Calculated properties

When rhombohedral B13Ge2 (R-3m) is calculated with r2SCAN, the unit-cell volume (hexagonal axes, 45 atoms) is 419.4 Å³. We ran SevenNet-0 (machine-learned potential) on Mg12Zn2InGa3 (P-6) and found that its unit-cell volume is 371.7 Å³ and its number of formula units Z is 1. When hexagonal LuSc3B8 (P6/mmm) is calculated with HSE06, the unit-cell volume (Z = 1) is 123.4 Å³. We ran r2SCAN on orthorhombic SrSc2ThO6 (Pmc2_1) and found that its unit-cell volume (Z = 2) is 265.0 Å³ and its volume per atom is 13.25 Å³. We ran r2SCAN on WRuB4 (Pmma) and found that its unit-cell volume is 109.8 Å³, its number of atoms in the cell is 12 and its volume per atom is 9.150 Å³. We ran PBEsol on cubic Hf3Ni3Sb4 (I-43d) and found that its unit-cell volume (Z = 4) is 724.4 Å³. We ran r2SCAN on cubic Tl12As (Im-3) and found that its unit-cell volume is 784.4 Å³, its number of formula units Z is 2 and its volume per atom is 30.17 Å³. When tetragonal YTaSbO (P4/nmm) is calculated with WC, the unit-cell volume (8 atoms) is 153.4 Å³ and the volume per atom is 19.18 Å³. We ran r2SCAN on W3Mo4 (R-3m) and found that its unit-cell volume (hexagonal axes) is 339.7 Å³ and its number of atoms in the cell is 21. We ran r2SCAN on Sc4HfTaCo6 (I4/mmm) and found that its unit-cell volume is 370.6 Å³ and its number of formula units Z is 2. When B1 LiCl is calculated with LDA, the unit-cell volume (Z = 4) is 122.5 Å³ and the volume per atom is 15.31 Å³. We ran LDA on trigonal InGa2Al3Se3S3 (P31m) and found that its unit-cell volume (12 atoms) is 276.0 Å³. We ran r²SCAN+U on La2TeF4 (R-3m) and found that its unit-cell volume (hexagonal axes, Z = 3) is 380.1 Å³. We ran vdW-DF-cx on Cu3Au-type PtCu3 and found that its unit-cell volume is 49.82 Å³, its number of formula units Z is 1 and its volume per atom is 12.45 Å³. We ran PBE+D3 on monoclinic SbOF (P2_1/c) and found that its unit-cell volume is 198.2 Å³ and its number of formula units Z is 4. When monoclinic Ta3Ir3Bi2 (Cm) is calculated with r²SCAN+rVV10, the unit-cell volume (Z = 20) is 3306 Å³. We ran PBEsol on CsCl-type NiMn and found that its unit-cell volume is 23.64 Å³ and its number of formula units Z is 1. We ran r2SCAN on trigonal BaMgAg2Ta2O8 (P-3) and found that its unit-cell volume (Z = 1) is 205.2 Å³. We ran r2SCAN on tetragonal Ba2CuO2IBr (I4mm) and found that its unit-cell volume (14 atoms) is 338.9 Å³ and its volume per atom is 24.21 Å³. We ran PBEsol on tetragonal MnInSn (P4/mbm) and found that its unit-cell volume is 230.0 Å³ and its number of atoms in the cell is 12. When rhombohedral InAl2BP4 (R3m) is calculated with LDA, the unit-cell volume (hexagonal axes, 24 atoms) is 455.0 Å³. We ran PBEsol on orthorhombic InGaSeS (Ima2) and found that its unit-cell volume (16 atoms) is 374.8 Å³. When monoclinic Ba3Sr3Pb2SbGe3 (C2) is calculated with SevenNet-l3i5 (machine-learned potential), the unit-cell volume (24 atoms) is 859.5 Å³ and the volume per atom is 35.81 Å³. When monoclinic CdSb2SeSCl2 (Cm) is calculated with PBEsol, the unit-cell volume (14 atoms) is 359.2 Å³.